Ge5 Pb2 Si3 (Imm2, #44) / PET-OMAD-S (machine-learned potential) / cell volume V: 495.6 Å³ / number of formula units Z: 2
Ga1 Li1 O2 (I$\bar{4}$2d, #122) / OFR2 / cell volume V (Z = 4): 171.0 Å³ / volume per atom: 10.69 Å³
Al6 Co2 Cu1 Pt3 (Pmm2, #25) / PET-OMat-S (machine-learned potential) / cell volume V: 162.4 Å³ / number of formula units Z: 1
Fe2 Ni3 O8 Ti1 (P2, #3) / r2SCAN+U / cell volume V (14 atoms): 148.7 Å³ / volume per atom: 10.62 Å³
ZrPt (Cmcm) / BLYP / cell volume V (8 atoms): 162.2 Å³ / volume per atom: 20.27 Å³
Pb2ZnSi2O7 (P-421m) / r2SCAN / cell volume V: 340.8 Å³ / number of formula units Z: 2
Au1 Bi1 O1 S1 (Cmme, #67) / OFR2 / cell volume V: 288.9 Å³ / number of formula units Z: 4
Ca1 Mg1 S2 (Cmcm, #63) / r2SCAN / cell volume V: 356.4 Å³ / number of formula units Z: 4 / volume per atom: 22.28 Å³
Sb3 Tb5 (P6$_3$/mcm, #193) / r2SCAN+rVV10 / cell volume V: 436.8 Å³ / number of formula units Z: 2
Co1 Ni1 Si4 (R$\bar{3}$m, #166) / r2SCAN / cell volume V (hexagonal axes): 227.7 Å³ / number of formula units Z: 3 / volume per atom: 12.65 Å³
Ta2VRh (Fm-3m) / revTPSS / cell volume V: 245.6 Å³ / number of formula units Z: 4
Zn2SSe (P3m1) / PBE / cell volume V: 88.05 Å³ / number of atoms in the cell: 4 / volume per atom: 22.01 Å³
P1 Pt1 Sr1 (P2$_1$3, #198) / r2SCAN / cell volume V (Z = 4): 261.8 Å³
Mo1 O9 W2 (Cmmm, #65) / SevenNet-l3i5 (machine-learned potential) / cell volume V: 375.2 Å³ / number of atoms in the cell: 24 / volume per atom: 15.63 Å³
Be12Zr (I4/mmm) / PW91 / cell volume V: 235.3 Å³ / number of formula units Z: 2
As1 O4 Rh1 (I4$_1$md, #109) / r2SCAN / cell volume V (Z = 4): 239.8 Å³